First-principles data

TiVP2 (space group P-3m1) / r²SCAN / interband ε2 (0.5 eV) 48 / interband ε2 (0.75 eV) 39 / interband ε2 (1 eV) 35 / interband ε2 (1.25 eV) 26 / interband ε2 (1.5 eV) 20 / interband ε2 (2 eV) 17
Sc3Ni7Al2 (space group R-3m) / r²SCAN / interband ε2 (3 eV) 11 / interband ε2 (5 eV) 6.5
Ca2Au6Ge (space group P-3m1) / r²SCAN / interband ε2 (0.5 eV) 58 / interband ε2 (0.75 eV) 46 / interband ε2 (1 eV) 42 / interband ε2 (1.25 eV) 39 / interband ε2 (1.5 eV) 25 / interband ε2 (2 eV) 19
HfTaMo6 (space group Amm2) / r²SCAN / interband ε2 (0.5 eV) 76 / interband ε2 (0.75 eV) 45 / interband ε2 (1 eV) 40 / interband ε2 (1.25 eV) 39 / interband ε2 (1.5 eV) 32 / interband ε2 (2 eV) 26
Nb10Ge6S (space group P-31m) / r²SCAN / interband ε2 (0.5 eV) 92 / interband ε2 (0.75 eV) 69 / interband ε2 (1 eV) 49 / interband ε2 (1.25 eV) 38 / interband ε2 (1.5 eV) 34 / interband ε2 (2 eV) 21
Ta2MoGa (space group P4/mmm) / r²SCAN / interband ε2 (0.5 eV) 23 / interband ε2 (0.75 eV) 38 / interband ε2 (1 eV) 44 / interband ε2 (1.25 eV) 35 / interband ε2 (1.5 eV) 32 / interband ε2 (2 eV) 27
Zr2Ti5NbCo2 (space group P4/mbm) / r²SCAN / interband ε2 (0.5 eV) 95 / interband ε2 (0.75 eV) 66 / interband ε2 (1 eV) 52 / interband ε2 (1.25 eV) 39 / interband ε2 (1.5 eV) 31 / interband ε2 (2 eV) 27
Ni2IrZn (space group Cmmm) / r²SCAN / interband ε2 (3 eV) 13 / interband ε2 (5 eV) 7.4